Calculated properties

PBEsol gives MnPd₂PtO₆ [Cmmm] (+0.75% (001) biaxial strain) (remark: doubtful) a V/N of 11.1 Å^3/atom. r2SCAN gives ZrNbAl [P2/m] a V/N of 18.6 Å^3/atom.